Q: What does DFT (r2SCAN) give for intermetallic Ta3Mo (space group #10)?
A: The avg. NN distance at the Mo site (8 neighbors) is 2.808 Å.